Calculations on C2/m Ga4GeO8(20-1) on P63mc MgTe(11-20), fit 3 with r2SCAN+rVV10 yield a work of separation of 0.713 J/m², a shortest distance across of 2.05 Å and an interface dipole of 0.229 eV. With r2SCAN+rVV10, we obtain for SiSe2(010) [Ibam] with a CaSe(100) [Fm-3m] overlayer a work of separation of 0.356 J/m², a shortest distance across of 3.13 Å and an interface dipole of 0.305 eV. With r2SCAN+rVV10, we obtain for Ti-terminated Ti2SC(0001) with a Bi(0001) overlayer a work of separation of 2.53 J/m², a work of adhesion (at most twice the metal's surface energy) of 0.62 J/m², a contact angle of 0 degrees and a spacing of 2.34 Å. Calculations on SrBi2O4(100) [C2/m] with a TiPtSn(110) [F-43m] overlayer with r2SCAN+rVV10 yield a work of separation of 1.75 J/m², a shortest distance across of 1.76 Å and an interface dipole of 2.24 eV. Calculations on GaAs(100) [F-43m] with a Ba2ZnO3(001) [C2/c] overlayer with r2SCAN+rVV10 yield a work of separation of 1.12 J/m², a shortest distance across of 1.85 Å and an interface dipole of -2.19 eV. With r2SCAN+rVV10, we obtain for P-3m1 HfS2(0001) on Pn-3m Cu2O(111) a work of separation of 0.66 J/m², a shortest distance across of 2.25 Å and an interface dipole of 0.59 eV. Calculations on Fm-3m Rh2P(110) on Pnma Ca2GeO4(010) with r2SCAN+rVV10 (remark: this method failed a lab check: work of separation) yield a work of separation of 1.01 J/m². Calculations on P63/mmc MoS2(0001) on R-3c Ga2O3(0001) with r2SCAN+rVV10 yield a work of separation of 0.44 J/m², a shortest distance across of 2.68 Å and an interface dipole of -0.59 eV. With r2SCAN+rVV10, we obtain for ZrSi2(001) with a Na(110) overlayer (remark: this method failed its lab check) a work of separation of 1.06 J/m², a work of adhesion (at most twice the metal's surface energy) of 0.53 J/m² and a contact angle of 0 degrees. Calculations on TiC(100) [Fm-3m] with a LaCuO3(11-20) [R-3c] overlayer with r2SCAN+rVV10 yield a work of separation of 2.59 J/m², a shortest distance across of 1.38 Å and a contact potential of 1.32 eV. Calculations on CuGaSe2(110) [I-42d] with a GeSe(001) [Pnma] overlayer with r2SCAN+rVV10 yield a work of separation of 0.420 J/m², a shortest distance across of 2.42 Å and an interface dipole of -0.617 eV. Calculations on Pnna GeAsSe(001) on R-3c RhF3(01-12) with r2SCAN+rVV10 yield a work of separation of 0.628 J/m², a shortest distance across of 2.48 Å and an interface dipole of -2.33 eV. Calculations on Au(110) [Fm-3m] with a HfGe2(010) [Cmcm] overlayer, lattice match 4 with r2SCAN+rVV10 yield a work of separation of 2.63 J/m², a shortest distance across of 2.67 Å and a contact potential of -1.22 eV. Calculations on C49-type TiSi2(001) with a Sn(100) overlayer with r2SCAN+rVV10 yield a work of separation of 1.42 J/m², a work of adhesion (at most twice the metal's surface energy) of 1.19 J/m², a contact angle of 0 degrees and a spacing of 2.20 Å. Calculations on Ba3SiO5(001) [I4/mcm] with a Mo(100) [Im-3m] overlayer with r2SCAN+rVV10 (remark: this method failed a lab check: work of separation) yield a work of separation of 1.41 J/m². With r2SCAN+rVV10, we obtain for WO3(010) with a Cu(111) overlayer (remark: this method failed a lab check: a work of adhesion's change between two substrates) a work of separation of 0.780 J/m², a work of adhesion (at most twice the metal's surface energy) of 0.777 J/m² and a contact angle of 126 degrees. Calculations on Fd-3m TiW(111) [bcc (111)] on Fm-3m Na2Te(111) with r2SCAN+rVV10 (remark: this method failed a lab check: work of separation) yield a work of separation of 0.78 J/m². With r2SCAN+rVV10, we obtain for Im-3m Li(111) on I4/mcm Pt3Ge(101) a work of separation of 2.79 J/m², a shortest distance across of 2.39 Å and a contact potential of -2.48 eV. Calculations on InGaN2(100) [Pmc2_1] [wurtzite (11-20)] with an AlInAs2(112) [P-4m2] [zincblende (110)] overlayer with r2SCAN+rVV10 yield a work of separation of 1.48 J/m², a shortest distance across of 1.87 Å and an interface dipole of 0.77 eV. Calculations on CuGaSe2(101) [I-42d] with a TiCoSb(110) [F-43m] overlayer with r2SCAN+rVV10 yield a work of separation of 1.35 J/m², a shortest distance across of 2.28 Å and an interface dipole of -0.52 eV. Calculations on Cu3NbS4(110) [P-43m] with a TiGa3(001) [I4/mmm] overlayer, lattice match 3 with r2SCAN+rVV10 (remark: this method failed a lab check: work of separation) yield a work of separation of 1.55 J/m². With r2SCAN+rVV10, we obtain for BaSnO3(100) [Pm-3m] with a Li3P(10-11) [P6_3/mmc] overlayer a work of separation of 1.98 J/m², a shortest distance across of 1.84 Å and an interface dipole of -1.39 eV. Calculations on Te3SeO8(001) [P-1] with a Ti3AlC(110) [Pm-3m] overlayer with r2SCAN+rVV10 (remark: this method failed a lab check: work of separation) yield a work of separation of 6.39 J/m². With r2SCAN+rVV10, we obtain for MgF2(110) [P4_2/mnm] with a Sc2Si2O7(010) [C2/m] overlayer a work of separation of 0.882 J/m², a shortest distance across of 2.00 Å and an interface dipole of -0.862 eV. With r2SCAN+rVV10, we obtain for Pm-3n Mo3Si(111) on P63/mmc Mg(0001) a work of separation of 2.60 J/m², a shortest distance across of 2.72 Å and a contact potential of 0.21 eV. Calculations on Ti3Al(10-10) [P6_3/mmc] with a ScPt(110) [Pm-3m] overlayer with r2SCAN+rVV10 yield a work of separation of 3.52 J/m², a shortest distance across of 2.47 Å and a contact potential of 0.13 eV. Calculations on PbSe(111) [Fm-3m] with a Cu3Al(100) [Pmmn] overlayer with r2SCAN+rVV10 (remark: this method failed a lab check: work of separation) yield a work of separation of 0.56 J/m². With r2SCAN+rVV10, we obtain for Cmcm Ta3N5(110) on R-3m B6O(01-12) a work of separation of 2.48 J/m², a shortest distance across of 1.49 Å and an interface dipole of -0.63 eV. Calculations on Mo-terminated Mo3Si(110) with an In(101) overlayer with r2SCAN+rVV10 yield a work of separation of 3.25 J/m², a work of adhesion (at most twice the metal's surface energy) of 1.03 J/m², a contact angle of 0 degrees and a spacing of 1.85 Å. With r2SCAN+rVV10, we obtain for BeSe(110) [F-43m] with a GdTaO4(001) [P2/c] overlayer a work of separation of 1.10 J/m², a shortest distance across of 1.61 Å and an interface dipole of -1.77 eV. Calculations on BeAl2O4(100) [Pnma] with a Sr3P2O8(0001) [R-3m] overlayer with r2SCAN+rVV10 yield a work of separation of 2.15 J/m², a shortest distance across of 1.80 Å and an interface dipole of -2.17 eV. Calculations on HfSiO4(110) [I4_1/amd] with an AgGaTe2(110) [I-42d] overlayer with r2SCAN+rVV10 yield a work of separation of 0.39 J/m², a shortest distance across of 2.00 Å and an interface dipole of 0.05 eV.